First-principles data

GaMn4MgC2 (P-6m2, #187); r2SCAN meta-GGA; logarithmic volume derivative of the magnetic moment: 0.64; hydrostatic bulk modulus: 127 GPa
V4Mn5Si (P4/mmm); r2SCAN meta-GGA; logarithmic volume derivative of the magnetic moment: 1.71; hydrostatic bulk modulus: 100 GPa
Cu4Co3Hf2 (Fmmm, #69); r2SCAN meta-GGA; logarithmic volume derivative of the magnetic moment: 1.27; hydrostatic bulk modulus: 167 GPa
In2PtTi (Cmcm, #63); r2SCAN meta-GGA; logarithmic volume derivative of the magnetic moment: 0.70; hydrostatic bulk modulus: 89.1 GPa
ScCeSb (I4/mmm, #139); r2SCAN+rVV10; logarithmic volume derivative of the magnetic moment: 0.14; hydrostatic bulk modulus: 64.0 GPa
Bi3Sc5S (P6_3/mcm, #193); r2SCAN meta-GGA; logarithmic volume derivative of the magnetic moment: 3.94; hydrostatic bulk modulus: 74.6 GPa
IrRh9Fe2 (P4/mmm, #123); r2SCAN meta-GGA; logarithmic volume derivative of the magnetic moment: 0.85; hydrostatic bulk modulus: 261 GPa
SnZnMn4C2 (P-6m2, #187); r2SCAN meta-GGA; logarithmic volume derivative of the magnetic moment: 0.92; hydrostatic bulk modulus: 107 GPa
MgZrNiPt (F-43m); r2SCAN meta-GGA; logarithmic volume derivative of the magnetic moment: 2.25; hydrostatic bulk modulus: 145 GPa
CoNiPd4 (Cmmm); r2SCAN meta-GGA; logarithmic volume derivative of the magnetic moment: 0.07; hydrostatic bulk modulus: 180 GPa
Cr2Pd9In (P4/mmm); r2SCAN meta-GGA; logarithmic volume derivative of the magnetic moment: 0.57; hydrostatic bulk modulus: 165 GPa
BiCaBa2O6 (R-3, #148); r2SCAN meta-GGA; logarithmic volume derivative of the magnetic moment: 0.18; hydrostatic bulk modulus: 98.7 GPa
FeMn2CaSr3O10 (I4mm, #107); r2SCAN+U; logarithmic volume derivative of the magnetic moment: 0.50; hydrostatic bulk modulus: 154 GPa